According to BEEF-vdW, AgZnHgGaS2Se2 [Cm] has a unit cell volume of 404.1 Å³ and a number of formula units Z of 2.

At the rSCAN level, tin silicide (SnSi3) [P-4m2] shows a volume of the conventional unit cell of 73.75 Å³ and a number of atoms in the cell of 4.